Calculated properties

compound	space group	system	theory	remark	result
antiperovskite Ca3BiN	Pm-3m	interstitial Ca, in the growth that favours it most	r2SCAN with HSE06 band edges	further charges may be stable	ΔHf (EF = E_VBM + Eg/2) 3.70 eV
Pb2SbBr	R-3m	-	r2SCAN+rVV10	-	electric field gradient Vzz at Br 1.72 ×10²¹ V/m²; η of the EFG at Br 0.00; Br NQCC (absolute value) 12.8 MHz; highest pure quadrupole resonance frequency of bromine 6.40 MHz
ThCr2Si2-type KNi2Se2	-	-	r2SCAN	-	mean-field transition temperature TMF 792 K; ΘCW 792 K; energy width of the spin-wave spectrum 702 meV
cubic La2Hf2O7(110)/cubic GaN(110) junction	-	-	r2SCAN+rVV10 with HSE06 band edges	-	Ev(La2Hf2O7) - Ev(GaN) -1.18 eV; Ec(La2Hf2O7) - Ec(GaN) 1.72 eV
ScPO4	Cmmm	-	PBEsol	doubtful	⟨ε∞⟩ 4.480; long-wavelength index of refraction (isotropic average) 2.117
Suzuki-type Na6CdCl8	-	-	r2SCAN	-	formation enthalpy -2.0 eV per atom
KAlS4	P-1	-	r2SCAN+rVV10 shifted to the HSE06 gap	-	RI (long-wavelength limit) 2.05; high-frequency dielectric constant 4.22; refractive index at 589 nm 2.14; long-wavelength birefringence 0.351; 589 nm birefringence 0.419; Abbe value 16
Sn5SbTe4	I4/mmm	-	r2SCAN+rVV10	-	real part ε1 of the complex permittivity for 633 nm light -29; imaginary part of the relative permittivity at 633 nm 36